compound  space group  case  functional  remark  result
tetragonal Ti3Ag4  #139  -  r²SCAN  -  near-Fermi-level density of states (DOS, window half-width ≈ 0.4 eV) 0.559 states/eV per atom; near-EF spin polarization 6.10 %; maximum site-projected spin moment 0.758 μ_B
MgGe0.5Si0.5As2  #122  random substitutional alloy  r²SCAN  -  mean Ge–As NN distance 2.43 Å; mean Si–As NN distance 2.36 Å
rhombohedral Bi2SeS2  #166  temperature: 900, bands: hse06, carriers: holes, doping: 19  strained cells' stresses (r²SCAN+rVV10)  -  longitudinal elastic constant cl (input to AMSET) 62 GPa
tetragonal Ca2PtIn  #123  -  r²SCAN  -  calcium 3d density of states at the Fermi energy per eV per calcium atom 0.29; platinum 5d density of states at the Fermi energy per eV per platinum atom 0.15; indium 5s density of states at the Fermi energy per eV per indium atom 0.048; indium 5p density of states at the Fermi energy per eV per indium atom 0.69
monoclinic BaAu4  #12  -  r²SCAN  -  bare conduction-electron plasma energy Ep 4.08 eV; lowest principal unscreened plasma frequency 2.98 eV; Q_LSP (−ε′/ε″) at 633 nm 0.05; solar energy absorption of an opaque layer 44 %; T_lum (film thickness 10 nm) 32 %; spectral width of the indefinite-permittivity range 0.00 eV
Mo4Cr5  I4/mmm  -  r²SCAN  -  worst-axis resistivity scaling figure of merit ρ0 × λ 21.2 ×10⁻¹⁶ Ω m²
GaAs  -  calcium interstitial migration, q=+2  r²SCAN  -  barrier to long-range migration in 3D 1.49 eV
trigonal ThPa2O6  #164  -  HSE06  -  theoretical band gap 1.27 eV
hexagonal Nb2FeSi3  #194  -  r²SCAN  -  Nb-site Vzz -3.94 ×10²¹ V/m²; EFG asymmetry parameter η at the Nb site 0.00; abs(CQ) for Nb 30.5 MHz; highest-frequency Nb NQR line 5.08 MHz; Fe-site Vzz -4.20 ×10²¹ V/m²; EFG asymmetry parameter η at the Fe site 0.00
cubic ZnBe3Se4  #215  Li_Be, growth conditions giving the lowest defect formation energy  r²SCAN with HSE06 band edges  -  ΔEf(q = 0) with the Fermi energy at the VBM 1.25 eV; ΔEf(q = -1) with the Fermi energy at the VBM 1.44 eV
strontium nitride iodide (0001) covered by MgCu2(110)  -  -  r²SCAN+rVV10  this method failed a lab check: work of separation  W_sep 0.48 J m⁻²
monoclinic BeAlSiAs3  #5  -  r²SCAN  -  total magnetic moment per atom 0.00 Bohr magnetons per atom
SmPdTl  P-62m  -  r²SCAN  -  wavelength at the reflectance minimum 460 nm; reflectance at the local minimum of the reflection spectrum 46 %
hexagonal Er3Co11B4  #191  -  r²SCAN  -  average Bader charge of Er 1.56 e; average Bader charge of Co -0.25 e; average Bader charge of B -0.49 e
tetragonal Ti4NbIn5  #123  -  r²SCAN  -  plasma frequency ωp 2.82 eV; Fermi-surface rms average of vF 3.37 ×10⁵ m/s; resistivity–mean free path product (ρλ) 23.3 ×10⁻¹⁶ Ω m²; minimum plasma energy ħω_p 1.72 eV; maximum plasma frequency 3.23 eV; product of bulk resistivity and mean free path (ρ0λ) along the optimal axis 18.1 ×10⁻¹⁶ Ω m²
monoclinic Ba6Pt2In  #12  -  r²SCAN  -  net spin moment μS from a spin-orbit calculation 0.64 μB per formula unit
K2SrBe2F8  R-3m  -  r²SCAN  -  first-neighbor distance r(Be–F) 1.54 Å; first-neighbor distance r(Sr–F) 2.52 Å; first-neighbor distance r(K–F) 2.56 Å
tetragonal Zr2FeIr  #123  magnetic ordering: UUD  PBEsol  -  total magnetic moment per atom 0.10 Bohr magnetons per atom
triclinic C15H16BrNO5  #2  -  r²SCAN+rVV10  -  average Bader volume of C 9.6 Å^3; average Bader volume of H 6.3 Å^3; average Bader volume of O 16.1 Å^3; average Bader volume of N 6.6 Å^3; average Bader volume of Br 35.8 Å^3
Zr4CoGa12  Im-3m  -  r²SCAN  -  Zr-site Vzz 4.55 ×10²¹ V/m²; EFG asymmetry parameter η at the Zr site 0.00; abs(CQ) for Zr 19.4 MHz; highest-frequency Zr NQR line 5.81 MHz; Co-site Vzz 0.00 ×10²¹ V/m²
monoclinic Sc5Ir  #12  -  PET-MAD-S 1.6 (machine-learned potential)  without LO-TO splitting  ω_max(Γ) 247 1/cm
Mg2ZnWO6  R3  Sb substituting for Mg (site 2 of 2), 1 in 8  r²SCAN  -  length of lattice vector a 5.215 Å; relative change in mean atomic volume 3.416 %
monoclinic KBrCl6  #12  -  PET-MAD-S 1.6 (machine-learned potential)  -  B0 10 GPa
LaYSn6  P4/mmm  -  r²SCAN  -  plasma frequency ωp 6.72 eV; Fermi-surface rms average of vF 9.16 ×10⁵ m/s; resistivity–mean free path product (ρλ) 11.0 ×10⁻¹⁶ Ω m²; minimum plasma energy ħω_p 6.62 eV; maximum plasma frequency 6.91 eV; product of bulk resistivity and mean free path (ρ0λ) along the optimal axis 10.4 ×10⁻¹⁶ Ω m²